First-principles data

Na2Cu(SO4)2·2H2O [P21/c]
functional: r2SCAN meta-GGA
elastic constant (C44): 23.8 GPa
elastic constant (C55): 29.7 GPa
elastic constant (C66): 20.3 GPa
elastic constant (C15): 1.6 GPa
elastic constant (C25): 3.1 GPa
elastic constant (C35): 8.3 GPa

CaGe2O5(100) [P-1]/Ta2O5(110) [C2/c]
functional: r2SCAN+rVV10
work of separation: 1.93 J/m²
shortest distance across: 2.09 Å
interface dipole: -2.82 eV